{"formula": "rock-salt scandium arsenide", "xc": "r2SCAN+rVV10", "unit-cell volume [Å³]": 162.6, "number of atoms in the cell": 8}
{"formula": "TlHgF₃", "sg": "No. 221", "xc": "SevenNet-l3i5 (machine-learned potential)", "unit-cell volume (5 atoms) [Å³]": 98.38}
{"formula": "Na₃Cu₂FeO₆", "sg": "No. 12", "xc": "r2SCAN+U", "unit-cell volume (24 atoms) [Å³]": 245.8, "volume per atom [Å³]": 10.24}
{"formula": "La₂MoFeGe₂", "sg": "No. 115", "xc": "SevenNet-0 (machine-learned potential)", "remark": "doubtful: it relaxed to a cell whose proportions differ from the given one's by over 8%", "unit-cell volume (6 atoms) [Å³]": 133.8, "volume per atom [Å³]": 22.30}